With r2SCAN meta-GGA, we obtain for PdTa (space group P4/nmm, No. 129) a volume of the unit cell of 65.79 Å³ and a number of formula units Z of 2. With r2SCAN meta-GGA, we obtain for Al₆NbTi (space group C2/m, No. 12) a volume of the unit cell of 250.8 Å³ and a number of formula units Z of 2. Calculations on Sr₂GeO₄ (space group P2₁/m, No. 11) with MS-B86bl yield a volume of the unit cell of 230.8 Å³, a number of atoms in the cell of 14 and a volume per atom of 16.48 Å³. With rigid-ion Morse (force field), we obtain for theta-Al₂O₃ a volume of the unit cell (20 atoms) of 178.7 Å³. With DFT (PBEsol), we obtain for Al₂ZrGe (space group I4/mmm, No. 139) a volume of the unit cell (8 atoms) of 136.3 Å³. Calculations on BiSn₂In₂Sb (space group P-4m2, No. 115) with HSE06 hybrid DFT yield a volume of the unit cell of 198.3 Å³ and a number of atoms in the cell of 6. With r²SCAN+rVV10, we obtain for VS₂ (space group P-3m1, No. 164) a volume of the unit cell (Z = 1) of 51.20 Å³ and a volume per atom of 17.07 Å³. With r2SCAN meta-GGA, we obtain for In₂Mg₂Li (space group Cmmm, No. 65) a volume of the unit cell of 430.8 Å³ and a number of formula units Z of 4. Calculations on RhTeI (space group P-3m1, No. 164) with r²SCAN+rVV10 yield a volume of the unit cell of 160.8 Å³ and a number of atoms in the cell of 6. With OFR2, we obtain for Zn₇Hf (space group Fm-3m, No. 225) a volume of the unit cell (Z = 4) of 492.3 Å³. With r²SCAN+rVV10, we obtain for C₁₄H₈N₂O₄ (space group Pc, No. 7) a volume of the unit cell of 552.7 Å³ and a number of formula units Z of 2. With DFT (PBE), we obtain for Fe₁₇Y₂C (space group C2/m, No. 12) a volume of the unit cell (Z = 2) of 520.8 Å³. Calculations on In₂CuAgSe₄ (space group I-4, No. 82) with HSE06 hybrid DFT yield a volume of the unit cell of 424.2 Å³, a number of atoms in the cell of 16 and a volume per atom of 26.52 Å³. With r2SCAN meta-GGA, we obtain for SnPbGeTe₃ (space group Cm, No. 8) a volume of the unit cell of 388.8 Å³ and a number of formula units Z of 2. With r2SCAN meta-GGA, we obtain for Pt₂GeSi (space group Pmma, No. 51) a volume of the unit cell (8 atoms) of 122.4 Å³ and a volume per atom of 15.30 Å³. With HSE06 hybrid DFT, we obtain for TiPTe (space group Immm, No. 71) a volume of the unit cell (Z = 4) of 220.3 Å³. Calculations on Ti2Ir2Co2MgGa (space group P-4m2) with r²SCAN+rVV10 yield a volume of the unit cell of 108.8 Å³ and a number of atoms in the cell of 8. Calculations on Mo₇W (space group P2/m, No. 10) with PET-MAD-S 1.6 (machine-learned potential) yield a volume of the unit cell (8 atoms) of 126.8 Å³ and a volume per atom of 15.85 Å³. With r2SCAN meta-GGA, we obtain for Ni₃MgB₂ (space group P6/mmm, No. 191) a volume of the unit cell (6 atoms) of 60.66 Å³ and a volume per atom of 10.11 Å³. Calculations on Mo₃VTi₄C₄ (space group R3m, No. 160) with HSE06 hybrid DFT yield a volume of the unit cell (hexagonal axes) of 441.4 Å³ and a number of atoms in the cell of 36. With r²SCAN+rVV10, we obtain for AlHTe (space group C2) a volume of the unit cell of 251.6 Å³ and a number of formula units Z of 4. With DFT (PBEsol), we obtain for NbTaSi₃C₅ (space group P3m1, No. 156) a volume of the unit cell (10 atoms) of 118.2 Å³ and a volume per atom of 11.82 Å³. Calculations on K₂RbCs₃I₆ (space group C2/m, No. 12) with r²SCAN+rVV10 yield a volume of the unit cell of 1209 Å³, a number of formula units Z of 2 and a volume per atom of 50.38 Å³. Calculations on Bi₁₀Mg₉ (space group R3m, No. 160) with r²SCAN+rVV10 yield a volume of the unit cell (hexagonal axes, 57 atoms) of 1693 Å³. Calculations on BaCa2S3 (space group Immm) with PET-OMAD-S (machine-learned potential) yield a volume of the unit cell (Z = 2) of 318.5 Å³. Calculations on V₂C (space group Pnma, No. 62) with r2SCAN meta-GGA yield a volume of the unit cell (Z = 4) of 129.6 Å³. With r2SCAN meta-GGA, we obtain for NiO₂ (space group P2/m, No. 10) a volume of the unit cell of 108.0 Å³, a number of atoms in the cell of 12 and a volume per atom of 9.000 Å³. With r2SCAN meta-GGA, we obtain for V₂Zr₂C₃ (space group C2/m, No. 12) a volume of the unit cell (14 atoms) of 173.9 Å³. Calculations on VAg₃O₄ (space group C2/c, No. 15) with DFT-LDA yield a volume of the unit cell (Z = 4) of 425.0 Å³ and a volume per atom of 13.28 Å³. With SevenNet-l3i5 (machine-learned potential), we obtain for TiNbGe (space group I4/mmm, No. 139) a volume of the unit cell of 197.0 Å³ and a number of formula units Z of 4. With r2SCAN meta-GGA, we obtain for Co₃Ti₇ (space group P6₃mc, No. 186) a volume of the unit cell of 303.6 Å³ and a number of atoms in the cell of 20. Calculations on Fe₂Cs₄S₅ (space group P-1, No. 2) with r²SCAN+rVV10 yield a volume of the unit cell of 687.7 Å³ and a number of atoms in the cell of 22.